compound & space group & case & functional & remark & result & measured \\
\hline
Nb$_{2}$PdSe$_{4}$ & C2/m & - & PBEsol & - & calculated density 7.521 g/cc; avg. NN distance r$_{NN}$ 2.578 Å; unit-cell parameter a 13.46 Å; cell parameter along the b axis 3.474 Å; c 6.375 Å; lattice parameter β (conventional cell) 115.7 ° & - \\
bcc Sn & Im-3m & no spin & r²SCAN & - & calculated density 7.35 g/cc; cohesion energy 3.01 eV/atom; density of states at the Fermi level 0.552 per eV per atom & Sn (I41/amd): cohesive energy = 3.13 eV per atom; Sn (white tin, I41/amd): density = 7.3 g/cm³ (293 K) \\
AsN & P213 & - & r²SCAN & - & calculated density 5.34 g/cc; cohesion energy 3.50 eV/atom & - \\
gadolinium orthoaluminate perovskite & - & - & r²SCAN & - & calculated density 7.45 g/cc; energy relative to competing phases -20 meV per atom; cohesion energy 6.80 eV/atom & density = 7.44 g/cm³ (perovskite, from unit-cell volume) \\
Ti2Rh5Sn & Pbam & - & r²SCAN & - & calculated density 10.24 g/cc; energy relative to competing phases -63 meV per atom; cohesion energy 5.75 eV/atom; density of states at the Fermi level 0.38 per eV per atom & - \\
amorphous Ge50Se29Te21 & - & - & r2SCAN+rVV10 & a learned potential made the glass & mass density (ρ) 5.109 g/cc; elastic modulus (E) 29.345 GPa; average coordination number 3.000; mean bond length 2.580 Å; energy of formation from the elements -0.037 eV/atom & - \\
BaPbSc4O8 & F-43m & - & HSE06 & - & calculated density 5.264 g/cc; avg. NN distance r$_{NN}$ 2.181 Å; unit-cell parameter a 9.372 Å; average distance from the Pb site to its 4 nearest neighbors 2.362 Å & - \\
Ba$_{2}$MnNbS$_{6}$ & R$\bar{3}$m & - & r²SCAN & - & calculated density 4.41 g/cc & - \\
In$_{10}$SnS$_{14}$ & Pm & - & r²SCAN & - & calculated density 4.77 g/cc; energy relative to competing phases 25 meV per atom; cohesion energy 3.44 eV/atom & In5Sn0.5S7 (alloy, monoclinic): density = 4.88 g/cm³ (X-ray) \\
NaAuHfO3 & C2/m & - & r²SCAN & - & calculated density 8.95 g/cc; energy relative to competing phases 55 meV per atom; cohesion energy 5.59 eV/atom & - \\
hexagonal Sb$_{2}$Te & - & - & r2SCAN+rVV10 & - & calculated density 6.46 g/cc; energy relative to competing phases 6 meV per atom; cohesion energy 2.77 eV/atom; density of states at the Fermi level 0.05 per eV per atom & - \\
a-BiTaTiNbO$_{x}$ (Bi:Ta:Ti:Nb = 68:14:11:7) & - & - & r2SCAN+rVV10 & a learned potential made the glass & mass density (ρ) 8.005 g/cc; elastic modulus (E) 64.3 GPa; average cation coordination 5.51; mean bond length 2.198 Å; energy of formation from the elements -2.03 eV/atom & - \\
Mg$_{4}$RhPt$_{2}$Au & R$\bar{3}$m & - & r²SCAN & elastically unstable & calculated density 10.4 g/cc & - \\
SrBiNbO$_{5}$ & Pna2$_{1}$ & - & r²SCAN & - & calculated density 6.73 g/cc; energy relative to competing phases 30 meV per atom; cohesion energy 5.66 eV/atom & - \\
Ca5Al2Sb6 & Pbam & - & r2SCAN+rVV10 & - & calculated density 4.35 g/cc; energy relative to competing phases -20 meV per atom; cohesion energy 3.66 eV/atom & density = 4.26 g/cm³ (Ca5Ga2As6 type, single crystal, directly measured density, not X-ray) \\
Mn$_{2}$FeRh$_{2}$Pd$_{2}$Pb & Pmmn & - & r²SCAN & - & calculated density 10.61 g/cc; energy relative to competing phases 99 meV per atom; cohesion energy 4.42 eV/atom; density of states at the Fermi level 0.35 per eV per atom & - \\
a-Hf-Mg-O-N (cation ratio Hf:Mg = 90:10, N/(N+O) = 0.15) & - & - & r2SCAN+rVV10 & a learned potential made the glass & mass density (ρ) 9.203 g/cc; elastic modulus (E) 147.967 GPa; average cation coordination 6.049; mean bond length 2.107 Å; energy of formation from the elements -3.341 eV/atom & - \\
Co2HfGe & P63/mmc & - & r²SCAN & - & calculated density 10.79 g/cc; energy relative to competing phases 95 meV per atom; cohesion energy 5.30 eV/atom; density of states at the Fermi level 0.41 per eV per atom & - \\
amorphous Hf60Si21Al19 oxide & - & - & r2SCAN+rVV10 & a learned potential made the glass & mass density (ρ) 6.86 g/cc & - \\
Ag$_{24}$AuP$_{7}$Te$_{32}$ & P1 & - & r2SCAN+rVV10 & - & calculated density 6.40 g/cc; energy relative to competing phases 94 meV per atom; cohesion energy 2.85 eV/atom & - \\
KTlHg$_{2}$Te$_{4}$ & I$\bar{4}$2m & - & r2SCAN+rVV10 & - & calculated density 6.78 g/cc; energy relative to competing phases 137 meV per atom; cohesion energy 2.13 eV/atom; density of states at the Fermi level 0.08 per eV per atom & - \\
Co–Y metallic glass (89 at.% Co and 11 at.% Y) & - & - & r²SCAN & a learned potential made the glass & mass density (ρ) 8.036 g/cc; energy of formation from the elements 0.055 eV/atom & - \\
amorphous Si59P27Al14 oxide & - & - & r2SCAN+rVV10 & a learned potential made the glass & mass density (ρ) 2.36 g/cc & - \\
BaRaZrSnO6 & F-43m & - & HSE06 & - & calculated density 7.636 g/cc; avg. NN distance r$_{NN}$ 2.255 Å; unit-cell parameter a 8.350 Å; mean Ra–neighbor distance (12 nearest neighbors) 2.952 Å; mean Ba–neighbor distance (12 nearest neighbors) 2.952 Å & - \\
GaAl3P2As2 & Cmm2 & - & HSE06 & - & calculated density 3.480 g/cc; avg. NN distance r$_{NN}$ 2.398 Å & - \\
fluorite-type strontium dibromide & - & - & r²SCAN & - & calculated density 4.05 g/cc; energy relative to competing phases 11 meV per atom; cohesion energy 3.89 eV/atom & SrBr2 (P4/n): density = 4.21 g/cm³, cohesive energy = 3.83 eV per atom (heats of formation) \\
PrAgAs$_{2}$ & P4/nmm & - & r2SCAN+rVV10 & - & calculated density 7.60 g/cc; energy relative to competing phases 13 meV per atom; density of states at the Fermi level 0.21 per eV per atom & - \\
Mg$_{7}$CrO$_{2}$(O$_{2}$)$_{7}$ & P1 & - & r²SCAN & - & calculated density 3.50 g/cc; energy relative to competing phases 231 meV per atom; cohesion energy 4.37 eV/atom & - \\
TeSe$_{2}$O$_{6}$ & R3 & - & r2SCAN+rVV10 & - & calculated density 4.58 g/cc & - \\
Cl$_{3}$RbSr & No. 221 & - & r²SCAN & - & calculated density 2.58 g/cc; energy relative to competing phases 69 meV per atom; cohesion energy 3.84 eV/atom & - \\
magnesium selenate (MgSeO$_{4}$) & Cmcm & - & r2SCAN+rVV10 & - & calculated density 3.90 g/cc; energy relative to competing phases -80 meV per atom; cohesion energy 4.27 eV/atom & - \\
Zr2N & P63/mmc & no spin & r²SCAN & - & calculated density 6.78 g/cc; cohesion energy 6.69 eV/atom; density of states at the Fermi level 0.305 per eV per atom & - \\